Compound	Space group	Theory	Strongest IR peak position [1/cm]	Absolute infrared intensity of the most intense band [km/mol]	ΣI_IR [km/mol]	max. polar LO freq. [1/cm]
Sr₄TiRuO₈	Cmmm	PBEsol+U	371	3046	17795	747
MgCdSe₂	I4̄2d	r2SCAN+rVV10 and r2SCAN	282	395	867	317
SiNF	Pmn21	r2SCAN+rVV10 and r2SCAN	909	960	2421	1159
Mg3V4(PO4)6	P-1	r2SCAN+U and HSE06	1154	3630	34440	1267